Simulation summary

When C7H6Cl2N2O [P2_1/c, #14] is calculated with r²SCAN+rVV10, the electron DOS effective mass is 5.4 m_0, the effective density of states in the conduction band at room temperature is 3.2e+20 per cm³, the CB1–CB2 separation is 0.00 eV, the effective mass of holes is 9.4 m_0, the density of states effective mass of holes is 9.8 m_0 and the effective density of states in the valence band at room temperature is 7.6e+20 per cm³. We ran DFT-r2SCAN on CaGa2O4 (calcium gallate) [Fd-3m, #227] and found that its electron DOS effective mass is 0.32 m_0, its effective density of states in the conduction band at room temperature is 4.5e+18 per cm³, its CB1–CB2 separation is 2.85 eV, its effective mass of holes is 5.3 m_0, its density of states effective mass of holes is 14 m_0 and its effective density of states in the valence band at room temperature is 1.3e+21 per cm³. We ran DFT-r2SCAN on K5Tl3O [Cmcm, #63] and found that its electron DOS effective mass is 0.82 m_0, its effective density of states in the conduction band at room temperature is 1.8e+19 per cm³, its CB1–CB2 separation is 0.26 eV, its effective mass of holes is 0.70 m_0, its density of states effective mass of holes is 3.5 m_0 and its effective density of states in the valence band at room temperature is 1.7e+20 per cm³. When BaSi2As2 [P4_2mc, #105] is calculated with r²SCAN+rVV10, the electron DOS effective mass is 1.1 m_0, the effective density of states in the conduction band at room temperature is 3e+19 per cm³, the CB1–CB2 separation is 0.30 eV, the effective mass of holes is 0.28 m_0, the density of states effective mass of holes is 0.26 m_0 and the effective density of states in the valence band at room temperature is 3.4e+18 per cm³. We ran r²SCAN+rVV10 on Tl3ErSc2Se6 [C2/m, #12] and found that its electron DOS effective mass is 3.7 m_0, its effective density of states in the conduction band at room temperature is 1.8e+20 per cm³, its CB1–CB2 separation is 0.01 eV, its effective mass of holes is 0.27 m_0, its density of states effective mass of holes is 0.32 m_0 and its effective density of states in the valence band at room temperature is 4.5e+18 per cm³. We ran DFT-r2SCAN on Li6CuF8 [I4/mmm, #139] and found that its electron DOS effective mass is 6.5 m_0, its effective density of states in the conduction band at room temperature is 4.1e+20 per cm³, its energy distance to the bottom of the conduction band of opposite spin is 4.51 eV, its effective mass of holes is 12 m_0, its density of states effective mass of holes is 6.7 m_0 and its effective density of states in the valence band at room temperature is 4.3e+20 per cm³. We ran r²SCAN+U on RbCr3O8 [C2/m, #12] and found that its electron DOS effective mass is 5.5 m_0, its effective density of states in the conduction band at room temperature is 3.2e+20 per cm³, its CB1–CB2 separation within the CBM spin channel is 0.05 eV, its effective mass of holes is 13 m_0, its density of states effective mass of holes is 11 m_0 and its effective density of states in the valence band at room temperature is 9.3e+20 per cm³. When CsCmPo2 [R-3m, #166] is calculated with r²SCAN+rVV10, the electron DOS effective mass is 0.97 m_0, the effective density of states in the conduction band at room temperature is 2.4e+19 per cm³, the CB1–CB2 separation within the CBM spin channel is 0.23 eV, the effective mass of holes is 0.57 m_0, the density of states effective mass of holes is 0.89 m_0 and the effective density of states in the valence band at room temperature is 2.1e+19 per cm³. When Cu2In2TeS3 [C2, #5] is calculated with DFT-r2SCAN, the electron DOS effective mass is 0.080 m_0, the effective density of states in the conduction band at room temperature is 5.7e+17 per cm³, the CB1–CB2 separation is 1.68 eV, the effective mass of holes is 0.88 m_0, the density of states effective mass of holes is 1.3 m_0 and the effective density of states in the valence band at room temperature is 3.9e+19 per cm³. We ran r²SCAN+rVV10 on C2H6ClN5O4 [P-1] and found that its electron DOS effective mass is 7.9 m_0, its effective density of states in the conduction band at room temperature is 5.6e+20 per cm³, its CB1–CB2 separation is 0.01 eV, its effective mass of holes is 18 m_0, its density of states effective mass of holes is 14 m_0 and its effective density of states in the valence band at room temperature is 1.3e+21 per cm³. When ReBr3 (rhenium tribromide) [R-3m, #166] is calculated with r²SCAN+rVV10, the electron DOS effective mass is 14 m_0, the effective density of states in the conduction band at room temperature is 1.3e+21 per cm³, the CB1–CB2 separation is 0.00 eV, the effective mass of holes is 13 m_0, the density of states effective mass of holes is 12 m_0 and the effective density of states in the valence band at room temperature is 1.1e+21 per cm³. We ran r²SCAN+rVV10 on CsAg2Sc3Se6 [C2/m, #12] and found that its electron DOS effective mass is 1.6 m_0, its effective density of states in the conduction band at room temperature is 5.3e+19 per cm³, its CB1–CB2 separation is 0.35 eV, its effective mass of holes is 0.54 m_0, its density of states effective mass of holes is 0.74 m_0 and its effective density of states in the valence band at room temperature is 1.6e+19 per cm³. We ran DFT-r2SCAN on BaAg2ZrF8 [P2/m, #10] and found that its electron DOS effective mass is 0.62 m_0, its effective density of states in the conduction band at room temperature is 1.2e+19 per cm³, its CB1–CB2 separation is 1.19 eV, its effective mass of holes is 7.7 m_0, its density of states effective mass of holes is 13 m_0 and its effective density of states in the valence band at room temperature is 1.2e+21 per cm³. We ran r²SCAN+U on Ba3Ti20O40 [C2/m, #12] and found that its electron DOS effective mass is 9.0 m_0, its effective density of states in the conduction band at room temperature is 6.8e+20 per cm³, its CB1–CB2 separation within the CBM spin channel is 0.00 eV, its energy distance to the bottom of the conduction band of opposite spin is 0.02 eV, its density of states effective mass of holes is 10 m_0 and its effective density of states in the valence band at room temperature is 8.4e+20 per cm³. When Cu2HfTeSeS [C2/m, #12] is calculated with DFT-r2SCAN, the electron DOS effective mass is 0.82 m_0, the effective density of states in the conduction band at room temperature is 1.8e+19 per cm³, the CB1–CB2 separation is 0.38 eV, the effective mass of holes is 0.27 m_0, the density of states effective mass of holes is 0.58 m_0 and the effective density of states in the valence band at room temperature is 1.1e+19 per cm³. When C6H7N3 [P2_1/c, #14] is calculated with r²SCAN+rVV10, the electron DOS effective mass is 3.8 m_0, the effective density of states in the conduction band at room temperature is 1.9e+20 per cm³, the CB1–CB2 separation is 0.00 eV, the effective mass of holes is 4.0 m_0, the density of states effective mass of holes is 6.9 m_0 and the effective density of states in the valence band at room temperature is 4.5e+20 per cm³.